First-principles data

At the r2SCAN level, skutterudite CeRu4Sb12 shows a spin moment of cerium of 1.04 μ_B.